Calculated properties

[r2SCAN+rVV10] C15H15N5O4 (P-1): average QTAIM atomic volume of C = 9.6 Å^3, average QTAIM atomic volume of H = 5.7 Å^3, average QTAIM atomic volume of O = 15.1 Å^3, average QTAIM atomic volume of N = 11.6 Å^3
[HSE06] HfZrO4 (Pc), Mg on Hf's site next to Sr on Hf's site, an ordered alloy: pairing energy for EF = Ev + Eg/2 (positive means attraction) = -0.46 eV, pairing energy for n-type limit, EF = Ec (positive means attraction) = -0.46 eV
[PBEsol] F6 Na1 Rh1 Sr1 (P312), (0001) in-plane biaxial strain of +2.4%, no out-of-plane cell relaxation: strain energy = 6.524 meV per atom, mean in-plane normal stress in the tension-positive convention = 2.802 GPa
[r2SCAN] Ni2 Rh1 (P21/m): net magnetic moment μ = 0.8 μB per atom
[r2SCAN+rVV10] Ag1 Br1 Hg1 S1 (Pmma): a-axis electron effective mass = 0.25 m_0, electron effective mass along [001] = 0.34 m_0, electron effective mass me* along the b direction = 0.42 m_0
[PET-OMAD-S+D3(BJ) (machine-learned potential)] chalcopyrite CdSnAs2 (I-42d), +3% uniaxial strain along [110], other dimensions held: lowest Γ-point phonon frequency excluding acoustic modes (imaginary reported as negative) = 42.36 cm-1
[r2SCAN] Au6 Ga2 Zn1 (C2/m): free-carrier plasma energy without interband screening = 6.02 eV, lowest bare plasma energy over all polarisations = 5.26 eV, position of the lowest plasmon resonance = 11.10 eV, LSPR quality factor −ε′/ε″ (λ = 633 nm) = 1.4, total solar absorptance of an opaque surface = 22 %, visible light transmission (VLT) through a 10 nm film = 25 %
[r2SCAN+rVV10 shifted to the HSE06 gap] Rb2 S4 Sr1 U1 (P2/m): n∞ = 2.03, electronic dielectric constant = 4.11, n at 589 nm = 2.10, zero-frequency electronic birefringence Δn(0) = 0.130, birefringence at 589 nm = 0.186, photon energy hν at the 1 per micron onset of direct absorption = 2.89 eV
[r2SCAN] Al1 Co2 Ni1 (I-4m2), (100) facet, 3.6 Å slab: D(E) averaged from about 0.2 eV below to about 0.2 eV above EF = 0.739 states/eV per atom, spin polarization around the Fermi energy = -33.42 %, maximum site-projected spin moment = 1.884 μB
[r2SCAN+rVV10] RbLi2ScBr6 (R-3): ratio of bulk modulus to shear modulus = 1.87, longitudinal sound velocity = 2.83 km/s, speed of sound (transverse waves) = 1.58 km/s, Debye sound velocity vD = 1.76 km/s, T_Debye = 166 K, minimum lattice contribution to the thermal conductivity = 0.33 W/(m K)
[r2SCAN] Al1 Ge1 Hf4 (I422): formation energy per atom = -0.5 eV atom⁻¹
[r2SCAN] Mg3Ru2ZnSn3 (P-62m): Sn 5p PDOS per atom integrated over occupied states = 3.2, occupied Sn 5p band center relative to the Fermi level = -3.53 eV
[r2SCAN] ordered Zr0.5Ti0.5Al (P4/mmm): Re εr at 633 nm wavelength = 0.94, imaginary permittivity ε″ at 633 nm = 17
[HSE06] B1 F1 Mg1 O2 (Pbca): calculated smallest direct gap = 9.08 eV
[r2SCAN] Al1 Co2 Fe2 Ga1 Ni2 (P-4m2): cobalt electric field gradient (Vzz) = -0.16 ×10²¹ V/m², (Vxx − Vyy)/Vzz at the Co site = 0.01, absolute value of the nuclear quadrupole coupling constant of cobalt = 1.59 MHz, highest Co NQR frequency = 0.340 MHz, nickel electric field gradient (Vzz) = 0.03 ×10²¹ V/m², gallium electric field gradient (Vzz) = 0.19 ×10²¹ V/m²
[HSE06] Al2 Cu1 Pd1 (Fm-3m): calculated E_gap = 0.0 eV
[PET-OMat-S (machine-learned potential)] Hg1 Pb2 Se1 Te3 Zn1 (Pmm2): formation energy per atom = -0.3 eV atom⁻¹
[r2SCAN] strontium metavanadate (C2/m): electron DOS mass mde = 18 m_0, effective density of states at the conduction band edge at 300 K = 2e+21 per cm³, energy difference between the first and second conduction bands = 0.00 eV, effective mass of a hole (m*h) = 8.0 m_0, mdh* = 18 m_0, effective density of states in the valence band at 300 K = 1.9e+21 per cm³
[r2SCAN] Au5 Ga1 In2 (P1): formation energy per atom = -0.2 eV atom⁻¹
[r2SCAN] Co1 V3 Zr2 (Amm2): formation energy per atom = -0.1 eV atom⁻¹
[SevenNet-l3i5 (machine-learned potential)] Se6 Te1 Zn7 (R3m): formation energy per atom = -0.7 eV atom⁻¹
[r2SCAN+rVV10] orthorhombic Fe3Al2Si4(001)/trigonal La2O3(0001) (remark: this method failed a lab check: work of separation): work per unit area to separate the interface into two free surfaces = 1.80 J m-2
[r2SCAN] Ca2 Ga1 O1 Sc1 (P4/mmm): ε″ (interband, 0.5 eV) = 22, ε″ (interband, 0.75 eV) = 20, ε″ (interband, 1 eV) = 18, ε″ (interband, 1.25 eV) = 19, ε″ (interband, 1.5 eV) = 20, ε″ (interband, 2 eV) = 20
[r2SCAN+rVV10] Hg2GeSiAs4 (I-4), at 300 K: frequency below which phonons contribute 50% of κL in 100 nm grains = 43 cm-1, frequency below which phonons contribute 90% of κL in 100 nm grains = 111 cm-1